First-principles data

According to r2SCAN + SOC, Li$_{2}$PbGeO$_{4}$ in Pmn2$_{1}$ has a r2SCAN gap with the coupling of 3.37 eV.